r²SCAN+rVV10 with HSE06 band edges gives chalcopyrite AgAlTe₂ (110) deposited on cubic CdSe (110) a valence offset (film less substrate) of 0.696 eV and a conduction offset (film less substrate) of 1.27 eV.